1. Mn<sub>2</sub>Sr<sub>2</sub>OSe<sub>2</sub>F<sub>2</sub> (space group I4/mmm), under 12 GPa: PET-OMat-S (machine-learned potential) average volume per atom 16.1 Å³/atom
2. AgCaGe<sub>2</sub>O<sub>6</sub> (space group C2/c): HSE06 theoretical smallest direct band-gap energy E<sub>g</sub>,dir 2.05 eV